Simulation summary

Formula & Symmetry & Case & Theory & Result \\
\hline
ordered AlP$_{0.6}$As$_{0.4}$ & No. 160 & - & r2SCAN & lowest optical phonon frequency at Γ (imaginary shown as negative) 60.07 cm^-1; average lattice thermal conductivity at 300 K 52.94 W m⁻¹ K⁻¹; lattice contribution to the thermal conductivity normal to the c axis at 300 K 63.34 W m⁻¹ K⁻¹; direction-averaged lattice contribution to the thermal conductivity at 300 K with every element isotopically pure 52.94 W m⁻¹ K⁻¹ \\
Co3 Ni2 & No. 166 & - & MACE-MPA-0 (machine-learned potential) & lowest optical phonon frequency at Γ (imaginary shown as negative) 90.26 cm^-1 \\
VTiCN & R3m & - & PBEsol & lowest optical phonon frequency at Γ (imaginary shown as negative) 198.5 cm^-1 \\
NbTiMo2 & F-43m & - & PET-OMAD-S (machine-learned potential) & lowest optical phonon frequency at Γ (imaginary shown as negative) 183.3 cm^-1 \\
MgCd4Te5 & I-4 & - & PBEsol & lowest optical phonon frequency at Γ (imaginary shown as negative) 39.99 cm^-1 \\
F6 In1 Li1 Rb2 & No. 225 & - & B1WC & lowest optical phonon frequency at Γ (imaginary shown as negative) 92.75 cm^-1 \\
F3 Mo1 O3 Rb3 & No. 146 & - & r2SCAN & lowest optical phonon frequency at Γ (imaginary shown as negative) 59.65 cm^-1 \\
ordered In$_{0.6}$Ga$_{0.4}$As & No. 160 & +1.5% equibiaxial strain in (0001) & r2SCAN & lowest optical phonon frequency at Γ (imaginary shown as negative) 35.10 cm^-1 \\
Ti4RhPd & P4/mmm & - & AM05 & lowest optical phonon frequency at Γ (imaginary shown as negative) 99.18 cm^-1 \\
ordered ZnS$_{0.25}$Se$_{0.5}$Te$_{0.25}$ & No. 156 & - & PBEsol & lowest optical phonon frequency at Γ (imaginary shown as negative) 36.18 cm^-1; average lattice thermal conductivity at 300 K 9.629 W m⁻¹ K⁻¹; lattice contribution to the thermal conductivity normal to the c axis at 300 K 10.50 W m⁻¹ K⁻¹; c-axis component of the lattice thermal conductivity tensor at 300 K 7.880 W m⁻¹ K⁻¹; direction-averaged lattice contribution to the thermal conductivity at 300 K with every element isotopically pure 10.02 W m⁻¹ K⁻¹ \\
Hg3SeTe2 & Pmm2 & - & r2SCAN & lowest optical phonon frequency at Γ (imaginary shown as negative) 12.96 cm^-1 \\
PtZn2Ga & P4/mmm & - & PET-MAD-S 1.6 (machine-learned potential) & lowest optical phonon frequency at Γ (imaginary shown as negative) 81.11 cm^-1 \\